Computed values

Task: estimate the DFT-r2SCAN result for Zr2V17 in R-3m.
Answer: energy above the ground-state hull 111 meV per atom, cohesive energy 4.67 eV/atom, electronic DOS g(EF) 0.88 per eV per atom, unrenormalized Sommerfeld coefficient γ0 39.5 mJ/(mol K²) and mass density 6.18 g/cm³